DFT results

Crystal; Space group; Functional; Remark; Result
tetragonal Bi₁₆O₂₅; No. 121; r2SCAN; -; ρ_calc 9.10 g/cm³
ZnB2GeO6; R-3; HSE06; -; "ρ_calc 4.840 g/cm³; avg. NN distance r_NN 1.501 Å; lattice parameter a 4.583 Å; c lattice constant 14.47 Å; average nearest-neighbor distance at the 6-coordinate Zn site 2.137 Å"
a-Ta₁₃.₇Si₉.₆Hf₇.₈O₆₈.₉; -; r²SCAN+rVV10; a learned potential made the glass; "volumetric mass density 6.258 g/cm³; Young's modulus 84.802 GPa; mean coordination of the cations 5.188; average bond length 1.910 Å; formation energy -3.152 eV/atom"
a-Ga₂₆.₆Zn₁₃.₅Sn₂.₁O₅₇.₇; -; r²SCAN+rVV10; a learned potential made the glass; density d 5.32 g/cm³
amorphous iron-cobalt-phosphorus alloy (44 at.% Fe, 33 at.% Co and 23 at.% P); -; r2SCAN; a learned potential made the glass; "volumetric mass density 7.442 g/cm³; CN_avg 12.1; average bond length 2.527 Å; formation energy -0.155 eV/atom"
amorphous arsenic-selenium (26 at.% As and 74 at.% Se); -; r²SCAN+rVV10; a learned potential made the glass; "volumetric mass density 4.359 g/cm³; Young's modulus 13.347 GPa; CN_avg 2.257; average bond length 2.407 Å; formation energy 0.010 eV/atom"
amorphous arsenic-selenium (37 at.% As and 63 at.% Se); -; r²SCAN+rVV10; a learned potential made the glass; "volumetric mass density 4.367 g/cm³; Young's modulus 14.121 GPa; CN_avg 2.370; average bond length 2.423 Å; formation energy -0.027 eV/atom"
hexagonal CsPb(CO₃)F; No. 187; r2SCAN; -; ρ_calc 5.50 g/cm³
tetragonal Mn₈Pt₇B; No. 139; r2SCAN; -; "ρ_calc 13.13 g/cm³; cohesive energy 5.00 eV/atom; density of states at the Fermi level 0.229 per eV per atom"
Mg2In4Se3S5; R3m; r²SCAN+rVV10; -; "ρ_calc 4.56 g/cm³; signed distance to the hull of all other phases (positive above) 23 meV atom⁻¹; cohesive energy 3.68 eV/atom"
amorphous Ge30Si6Se64; -; a learned potential; -; "volumetric mass density 3.983 g/cm³; number density (ρ_N) 32.405 atoms/nm³; ⟨CN⟩ 2.710"
tetragonal AgGa₃As₂Se₂; No. 115; r²SCAN+rVV10; -; "ρ_calc 5.51 g/cm³; signed distance to the hull of all other phases (positive above) 18 meV atom⁻¹; cohesive energy 3.43 eV/atom"
a-Zr₃₃.₁Al₃.₃O₄₉N₁₄.₆; -; r²SCAN+rVV10; a learned potential made the glass; "volumetric mass density 5.377 g/cm³; Young's modulus 142.554 GPa; mean coordination of the cations 6.064; average bond length 2.122 Å; formation energy -3.122 eV/atom"
orthorhombic Cu₃NbSe₂S₂; No. 35; r2SCAN; -; "ρ_calc 4.85 g/cm³; signed distance to the hull of all other phases (positive above) -1 meV atom⁻¹; cohesive energy 4.30 eV/atom"
orthorhombic LiMgVO₄; No. 63; r2SCAN; -; "ρ_calc 3.24 g/cm³; signed distance to the hull of all other phases (positive above) -5 meV atom⁻¹; cohesive energy 5.50 eV/atom"
Ni2BiS; Pmma; r2SCAN; -; "ρ_calc 8.13 g/cm³; signed distance to the hull of all other phases (positive above) 45 meV atom⁻¹; cohesive energy 3.85 eV/atom; density of states at the Fermi level 0.52 per eV per atom"